Calculated properties

Crystal, Space group, Theory, Remark, Result
cubic CaO3V, -, r²SCAN, doubtful, unit cell volume (5 atoms) 54.26 Å³; volume per atom 10.85 Å³
L12 Rh3Ta, -, GGA-PBEsol, -, unit cell volume 56.89 Å³; number of formula units Z 1
Au2CSe, No. 38, r2SCAN+rVV10, -, unit cell volume (Z = 2) 167.1 Å³
GaLa2Ni3, No. 166, r²SCAN, -, "unit cell volume (hexagonal axes, 18 atoms) 316.1 Å³"
spinel CaFe2O4, -, r2SCAN+U, -, unit cell volume (56 atoms) 683.2 Å³; volume per atom 12.20 Å³
Cd4MgS3Te2, No. 119, r²SCAN, -, unit cell volume (20 atoms) 574.3 Å³
K2In2S3Te, C2, PET-OMat-S (machine-learned potential), -, unit cell volume 535.0 Å³; number of formula units Z 2
TeI4, I41/amd, revPBE+D3, -, unit cell volume (80 atoms) 3214 Å³; volume per atom 40.17 Å³